Simulation summary

| Crystal | Space group | Functional | Result |
|---|---|---|---|
| Ca4Zn | I4/mmm | DFT-r2SCAN | plasma frequency 4.12 eV; rms Fermi velocity 4.71 ×10⁵ m/s; resistivity times mean free path 15.5 ×10⁻¹⁶ Ω m²; lowest plasma frequency 3.92 eV; highest plasma frequency 4.51 eV; resistivity times mean free path along best axis 13.3 ×10⁻¹⁶ Ω m² |
| CrCoRuSi | F-43m | DFT-r2SCAN | plasma frequency 2.60 eV; rms Fermi velocity 2.54 ×10⁵ m/s; resistivity times mean free path 19.4 ×10⁻¹⁶ Ω m²; spin polarisation of current 100 % |
| ZrRuC (zirconium ruthenium carbide) | P-62m | DFT-r2SCAN | plasma frequency 4.22 eV; rms Fermi velocity 4.35 ×10⁵ m/s; resistivity times mean free path 12.5 ×10⁻¹⁶ Ω m²; lowest plasma frequency 1.92 eV; highest plasma frequency 6.78 eV; resistivity times mean free path along best axis 4.96 ×10⁻¹⁶ Ω m² |
| Y6P3TeS2 | C2/m | DFT-r2SCAN | plasma frequency 3.98 eV; rms Fermi velocity 6.59 ×10⁵ m/s; resistivity times mean free path 21.6 ×10⁻¹⁶ Ω m²; lowest plasma frequency 3.32 eV; highest plasma frequency 4.43 eV; resistivity times mean free path along best axis 18.6 ×10⁻¹⁶ Ω m² |